Simulation summary

## Co2FeAl(110)/strontium metatantalate (100) Schottky contact
r²SCAN+rVV10 with HSE06 band edges results
remark: this method failed a lab check: a barrier's change between two metals on one substrate
Schottky barrier to the conduction band: 0.24 eV
Schottky barrier to the valence band: 4.56 eV